{"compound": "triclinic Bi2TlCl7", "space_group": "P-1", "method": "r2SCAN+rVV10", "E_f [eV/atom]": -1.25}
{"compound": "SnSi2P3", "space_group": "P1", "method": "r2SCAN+rVV10", "E_f [eV/atom]": -0.09}
{"compound": "hexagonal Sn2FeSc6", "space_group": "P-62m", "method": "r2SCAN meta-GGA", "E_f [eV/atom]": -0.45}
{"compound": "trigonal In2Pt2Y", "space_group": "P-3m1", "method": "r2SCAN meta-GGA", "E_f [eV/atom]": -0.90}
{"compound": "orthorhombic SnZr3P", "space_group": "Cmcm", "method": "r2SCAN meta-GGA", "E_f [eV/atom]": -0.97}
{"compound": "cubic Cu2Sb", "space_group": "Fm-3m", "lab value": "Cu2Sb (P4/nmm): formation enthalpy -11.7 kJ/mol (298 K)", "method": "BEEF-vdW", "E_f [eV/atom]": 0.15}
{"compound": "B2 OsTi", "method": "vdW-DF2", "E_f [eV/atom]": -0.75}
{"compound": "hexagonal BiBaK", "space_group": "P6_3/mmc", "method": "r2SCAN+rVV10", "E_f [eV/atom]": -0.94}
{"compound": "Sr4BaS5", "space_group": "I4/mmm", "method": "MS2", "E_f [eV/atom]": -2.30}
{"compound": "hexagonal CdLuAsSe", "space_group": "P6_3mc", "method": "r2SCAN+rVV10", "E_f [eV/atom]": -1.19}
{"compound": "rhombohedral Ir7Ce2", "space_group": "R-3m", "method": "r2SCAN meta-GGA", "E_f [eV/atom]": -0.58}
{"compound": "tetragonal Cu3PtPd12", "space_group": "P4/mmm", "method": "r2SCAN meta-GGA", "E_f [eV/atom]": -0.05}
{"compound": "rhombohedral LaRbSeTe", "space_group": "R3m", "method": "DFT-LDA", "E_f [eV/atom]": -1.62}
{"compound": "cubic PbCsCl3", "space_group": "Pm-3m", "method": "r2SCAN-L", "E_f [eV/atom]": -1.72}
{"compound": "tetragonal PbGaHf4", "space_group": "I422", "method": "MACE-MPA-0 (machine-learned potential)", "E_f [eV/atom]": -0.15}
{"compound": "rhombohedral GaPd4Sc2Y", "space_group": "R-3m", "method": "r2SCAN meta-GGA", "E_f [eV/atom]": -0.85}